## ZrFr2Se3 in Cmcm, #63
r²SCAN+rVV10 results
energy above hull: 0.0 meV/atom
density: 5.61 g/cm³
formation energy with spin-orbit coupling: -1.600 eV/atom